AgVOF₄ (space group P2₁/c) | r2SCAN shifted to the HSE06 gap | onset of direct absorption at 1 per μm 3.32 eV | calculated onset above band gap 0.02 eV | onset of direct absorption at 10 per μm 3.48 eV | direct absorption at 589 nm 0.00 per μm | efficiency of an ideal solar cell 0.5 μm thick by direct absorption 2.1 %
RbTl₃I₄ (space group Cmmm) | r2SCAN+rVV10 shifted to the HSE06 gap | onset of direct absorption at 1 per μm 3.11 eV | calculated onset above band gap 0.18 eV | onset of direct absorption at 10 per μm 3.77 eV | direct absorption at 589 nm 0.00 per μm | efficiency of an ideal solar cell 0.5 μm thick by direct absorption 3.8 %
Cs2K3H5 (space group C2/m) | r2SCAN+rVV10 shifted to the HSE06 gap | onset of direct absorption at 1 per μm 3.95 eV | calculated onset above band gap 0.05 eV | onset of direct absorption at 10 per μm 4.44 eV | direct absorption at 589 nm 0.00 per μm | efficiency of an ideal solar cell 0.5 μm thick by direct absorption 0.1 %
huntite-type TbFe₃(BO₃)₄ | r2SCAN+U shifted to the HSE06 gap (remark: 4f levels left out) | onset of direct absorption at 1 per μm 3.89 eV | calculated onset above band gap 0.11 eV | onset of direct absorption at 10 per μm 4.19 eV | direct absorption at 589 nm 0.00 per μm | efficiency of an ideal solar cell 0.5 μm thick by direct absorption 0.1 %
NaLa₂BiO₆ (space group P2₁/c) | r2SCAN shifted to the HSE06 gap | onset of direct absorption at 1 per μm 4.12 eV | calculated onset above band gap 0.17 eV | onset of direct absorption at 10 per μm 4.26 eV | direct absorption at 589 nm 0.00 per μm | efficiency of an ideal solar cell 0.5 μm thick by direct absorption 0.0 %
Rb₃Ca₂PbF₉ (space group P3̄m1) | r2SCAN shifted to the HSE06 gap + SOC | onset of direct absorption at 1 per μm 5.91 eV | calculated onset above band gap 0.07 eV | onset of direct absorption at 10 per μm 5.91 eV | direct absorption at 589 nm 0.00 per μm | efficiency of an ideal solar cell 0.5 μm thick by direct absorption 0.0 %
CsTlPb₂Br₆ (space group R3) | r2SCAN+rVV10 shifted to the HSE06 gap | onset of direct absorption at 1 per μm 2.96 eV | calculated onset above band gap 0.03 eV | onset of direct absorption at 10 per μm 3.50 eV | direct absorption at 589 nm 0.00 per μm | efficiency of an ideal solar cell 0.5 μm thick by direct absorption 4.8 %
C₂H₁₀N₂O₆P₂Zn₂ (space group P2₁/c) | r2SCAN+rVV10 shifted to the HSE06 gap | onset of direct absorption at 1 per μm 7.28 eV | calculated onset above band gap 0.18 eV | onset of direct absorption at 10 per μm 7.42 eV | direct absorption at 589 nm 0.00 per μm | efficiency of an ideal solar cell 0.5 μm thick by direct absorption 0.0 %